Calculations on EuRu$_{4}$B$_{4}$ (I4$_{1}$/acd) with r²SCAN yield a mean Bader charge (Eu) of 1.44 e, a mean Bader charge (Ru) of -0.12 e and a mean Bader charge (B) of -0.24 e.

Calculations on SrInBi (Pnma) with r2SCAN+rVV10 yield a mean Bader charge (Sr) of 1.41 e, a mean Bader charge (In) of -0.09 e and a mean Bader charge (Bi) of -1.31 e.

With r2SCAN+rVV10, we obtain for Rb$_{3}$P (P6$_{3}$/mmc) a mean Bader charge (Rb) of 0.67 e and a mean Bader charge (P) of -2.00 e.

With r²SCAN, we obtain for VIrGa (Cmcm) a mean Bader charge (V) of 0.98 e, a mean Bader charge (Ir) of -1.33 e and a mean Bader charge (Ga) of 0.36 e.

With r²SCAN, we obtain for Fr2PbF4 (I4/mmm) a mean Bader charge (Fr) of 0.92 e, a mean Bader charge (Pb) of 1.56 e and a mean Bader charge (F) of -0.85 e.

Calculations on Hg(AsF$_{6}$)F (P2$_{1}$/c) with r2SCAN+rVV10 yield a mean Bader charge (Hg) of 1.43 e, a mean Bader charge (As) of 3.27 e and a mean Bader charge (F) of -0.67 e.

With r2SCAN+rVV10, we obtain for IrWTe$_{4}$ (Cm) a mean Bader charge (Ir) of -0.45 e, a mean Bader charge (W) of 0.88 e and a mean Bader charge (Te) of -0.11 e.

Calculations on MnH2Cl4 (C2/m) with r2SCAN+U+rVV10 yield a mean Bader charge (Mn) of 1.46 e, a mean Bader charge (H) of 0.39 e and a mean Bader charge (Cl) of -0.56 e.

Calculations on Y6SeO12 (R-3) with r²SCAN yield a mean Bader charge (Y) of 2.23 e, a mean Bader charge (Se) of 2.80 e and a mean Bader charge (O) of -1.35 e.

Calculations on Co$_{4}$NiAl$_{5}$ (P4/mmm) with r²SCAN yield a mean Bader charge (Co) of -2.04 e, a mean Bader charge (Ni) of -1.80 e and a mean Bader charge (Al) of 2.00 e.

With r2SCAN+U, we obtain for BiMg$_{30}$MnO$_{32}$ (P4/mmm) a mean Bader charge (Bi) of 1.24 e, a mean Bader charge (Mg) of 1.74 e, a mean Bader charge (Mn) of 1.46 e and a mean Bader charge (O) of -1.72 e.

Calculations on Ta2NbFe8Al (P3m1) with r²SCAN yield a mean Bader charge (Ta) of 0.84 e, a mean Bader charge (Nb) of 0.92 e, a mean Bader charge (Fe) of -0.45 e and a mean Bader charge (Al) of 1.04 e.